According to PBEsol+D3(BJ), rhombohedral LiNO3 (R-3c) has a unit cell volume (hexagonal axes, 30 atoms) of 276.7 Å³. According to TM, cubic ZrMgF6 has a conventional cell volume (Z = 4) of 507.2 Å³ and a volume per atom of 15.85 Å³. At the GGA-PBEsol level, cubic CaCsBr3 shows a unit-cell volume (5 atoms) of 179.8 Å³ and a volume per atom of 35.95 Å³. According to GGA-PBEsol, Y4N2O3 (C2/m) has a cell volume V (Z = 2) of 276.9 Å³. At the HSE06+D3 level, 4H-GaSe shows a cell volume V of 402.9 Å³ and a number of formula units Z of 8. According to HSE, rhombohedral Zn3AgMg2 (R-3m) has a volume of the unit cell (hexagonal axes, Z = 3) of 309.9 Å³. At the r²SCANh level, 3R-AlCuO2 shows a volume of the unit cell (hexagonal axes) of 118.1 Å³, a number of formula units Z of 3 and a volume per atom of 9.840 Å³. At the r²SCAN level, cubic Co7Hf4Ge6 (Im-3m) shows a unit-cell volume (Z = 2) of 470.8 Å³ and a volume per atom of 13.85 Å³. According to r²SCAN+rVV10, GaB2N3 (Fmm2) has a unit cell volume (24 atoms) of 245.5 Å³ and a volume per atom of 10.23 Å³. At the r²SCAN+rVV10 level, orthorhombic C18H12BeN2O2S2 (Aea2) shows a unit-cell volume of 1555 Å³ and a number of formula units Z of 4. At the r²SCAN level, Sc4HfTiIr6 (C2/m) shows a cell volume (24 atoms) of 395.3 Å³. According to r²SCAN, monoclinic WTa3O8 (C2/m) has a volume of the conventional unit cell (Z = 2) of 277.1 Å³. According to LDA, orthorhombic AlB3Sb4 (Pmm2) has a unit cell volume (Z = 1) of 187.8 Å³. At the GGA-PBEsol level, orthorhombic AlPt6Hf (Amm2) shows a unit cell volume of 729.7 Å³, a number of formula units Z of 6 and a volume per atom of 15.20 Å³. At the PET-MAD-S 1.6 (machine-learned potential) level, orthorhombic Sr2RbCsCl6 (Amm2) shows a volume of the unit cell of 668.5 Å³ and a number of formula units Z of 2. According to r²SCAN+U, monoclinic NiLiO2 (P2_1/c) has a cell volume V of 67.04 Å³ and a number of formula units Z of 2. At the r²SCAN level, aragonite CaCO3 (Pnma) shows a volume of the conventional unit cell (20 atoms) of 224.2 Å³ and a volume per atom of 11.21 Å³. According to r²SCAN, monoclinic InSc4YN6 (Cm) has a volume of the unit cell of 291.7 Å³ and a number of atoms in the cell of 24. At the PET-OMat-S+D3(BJ) (machine-learned potential) level, In2SSe2 (P-3m1) shows a volume of the conventional unit cell of 122.0 Å³, a number of formula units Z of 1 and a volume per atom of 24.39 Å³. According to HSE, monoclinic Al3LaO6 (C2/c) has a unit cell volume of 522.8 Å³, a number of atoms in the cell of 40 and a volume per atom of 13.07 Å³. According to rev-vdW-DF2, hexagonal Ge2As2Te5 (P6_3mc) has a cell volume of 507.1 Å³ and a number of formula units Z of 2. At the LAK level, orthorhombic PbCsI2Br (Pnma) shows a conventional cell volume (20 atoms) of 943.4 Å³. According to r²SCAN, monoclinic Ac2Te3S2 (C2) has a volume of the conventional unit cell (14 atoms) of 499.9 Å³ and a volume per atom of 35.71 Å³. According to PBE+U, monoclinic ReV2Sr3O9 (C2) has a unit-cell volume (30 atoms) of 376.5 Å³.